1. Ca3Al2O6 in I4/mmm: PBE0 magnetic moment 0.00 μB per formula unit
2. KTlInTiCl₆ in R3: GGA-PBEsol (remark: another spin order may be lower) total magnetic moment 1.0 μB/formula unit
3. α-NaVO₃: r2SCAN meta-GGA magnetic moment 0.00 μB per formula unit
4. Sc₂RuFeO₆ in R3: GGA-PBEsol (remark: another spin order may be lower) magnetic moment per formula unit 3.94 μB
5. Ni₂CoAl₃ in P3m1: HSE06 hybrid DFT (remark: another spin order may be lower) net magnetic moment 2.22 μB/formula unit
6. AgP in F-43m: r2SCAN meta-GGA magnetic moment 0.00 μB per formula unit
7. BiAlWO₆ in P2₁/c: r2SCAN meta-GGA total spin moment 0.00 μB/formula unit
8. Ca₂BiCrO₆ in P2₁/c: r2SCAN+rVV10 magnetic moment per formula unit 0.00 μB
9. Cu3ScO3 in P2221: r2SCAN meta-GGA total moment μ_tot 0.00 μB per formula unit
10. FePtCu in Imm2: r2SCAN meta-GGA net moment 3.53 μB/formula unit
11. MnOsCo6Ga4 in I4/mmm: r2SCAN meta-GGA (remark: doubtful) net magnetic moment 0.44 μB/formula unit
12. MgNi₈ in I4/mmm: r2SCAN meta-GGA total spin moment 4.7 μB per formula unit